Computed values

| formula | space group | functional | result |
|---|---|---|---|
| cubic ZrO2 | - | PBE | unit cell volume (12 atoms) 133.6 Å³ |
| BaCaSr2Zn2Bi4 | Cm | HSE06 | unit cell volume 683.7 Å³; number of formula units Z 2 |
| Ta4GaTe4S4 | F-43m, No. 216 | PET-MAD-S 1.6 (machine-learned potential) | unit cell volume (Z = 4) 1311 Å³; volume per atom 25.21 Å³ |
| FrFeVF6 | Imma, No. 74 | r²SCAN+U | unit cell volume (36 atoms) 588.2 Å³ |
| CoPtAl2 | P2/m | PBEsol | unit cell volume 153.8 Å³; number of formula units Z 3; volume per atom 12.82 Å³ |
| Hf4GaSi | I422, No. 97 | HSEsol+SOC | unit cell volume (12 atoms) 225.5 Å³; volume per atom 18.79 Å³ |
| CuNb2CS2 | P3m1, No. 156 | r2SCAN | unit cell volume (Z = 1) 88.08 Å³; volume per atom 14.68 Å³ |
| NbV3O10 | P-4m2, No. 115 | r²SCAN+rVV10 | unit cell volume 179.5 Å³; number of atoms in the cell 14 |